Simulation summary

tetragonal MnO5Ra3 [I4/mcm] | r2SCAN+U | electron effective mass along c 23 m_0
In2Ga2As3Sb [Cm], (010) surface, 10.6 Å film | DFT-r2SCAN | surface electron affinity 4.10 eV
monoclinic FI2KSn [P21/m] | DFT (LDA) | cell volume per atom 29.4 Å^3/atom
Ga3Al2P2Bi3 [R3m] | MACE-MPA-0 (machine-learned potential) | elastic tensor component C44 14.70 GPa | ν_VRH 0.365 | longitudinal sound velocity vl (polycrystalline) 3.562 km/s | polycrystalline transverse sound velocity 1.644 km/s | Debye temperature from elastic constants 183.3 K
B-type AlP3O9 [P21/c], neutral P vacancy, site 4e at 0.42 0.61 0.21, P-rich | DFT-r2SCAN | defect formation energy without geometry optimisation 15.96 eV
orthorhombic BrIORb4 [Cmcm] | r2SCAN+rVV10 shifted to the HSE06 gap | computed absorption edge offset above Eg 0.61 eV | optical absorption edge at 10 μm⁻¹ (direct transitions only) 5.59 eV | α_direct at λ = 589 nm 0.56 per μm | limiting efficiency of a 0.5-micrometre-thick solar cell based on the direct absorption spectrum 12.9 %
tetragonal Ag4Au4Mg [I4/mmm] | DFT-r2SCAN (remark: metallic, and in good metals electrons carry most of the heat) | bulk-to-shear modulus ratio 4.14 | longitudinal acoustic velocity 3.43 km/s | transverse speed of sound 1.46 km/s | Debye velocity 1.65 km/s | Debye temperature 190 K | κ_min 0.53 W/mK
triclinic C4H8N2O2Se [P-1] | DFT (LDA) | harmonic average of the effective mass of holes over crystal directions 3.603 m_0
cubic Ag7Cl12Na [Im-3] | DFT-r2SCAN | computed VBM–CBM gap 0.00 eV
Rb2LiTiCl6 [C2/m] | r2SCAN+U+rVV10 | average titanium spin moment with its induced spin polarisation included 1 Bohr magnetons
triclinic C12H11CdN5O6 [P-1] | r2SCAN+rVV10 | number of 4d electrons per cadmium atom in filled states 10 | centroid of the occupied Cd 4d PDOS (E_VBM = 0) -6.47 eV | number of 2p electrons per carbon atom in filled states 2.8 | centroid of the occupied C 2p PDOS (E_VBM = 0) -4.87 eV | number of 2p electrons per oxygen atom in filled states 4.5 | centroid of the occupied O 2p PDOS (E_VBM = 0) -3.13 eV
Si3N4 (10-10) (P63/m) covered by Pt2Si (112) (I4/mmm), fit 2 | r2SCAN+rVV10 | shortest interatomic distance across the interface 1.72 Å | dipole-induced potential shift at the interface -0.829 eV
BaSe3 [P-421m], (211) surface | r2SCAN+rVV10 | surface energy γ 0.56 J m-2
ilmenite-type magnesium metastannate | DFT-HSE06 | computed minimum direct energy gap 4.73 eV | computed band gap in the presence of spin-orbit coupling 4.51 eV | computed smallest direct gap including spin–orbit coupling (SOC) 4.72 eV [experimental value: MgSnO3 (phase not stated): optical gap = 3.38 eV (film, direct allowed, spray-deposited from 1:1 Mg:Sn solution, annealed at 500 C, Tauc plot)]
monoclinic Mg2Na3O16P5 [P2/c] | DFT-r2SCAN | computed minimum direct energy gap 5.89 eV
Ca3Cr2O12Si3 garnet | r2SCAN+U | shear modulus 96 GPa | E 239 GPa [experimental value: shear modulus = 92 GPa (uvarovite, garnet, single crystal, 298 K)]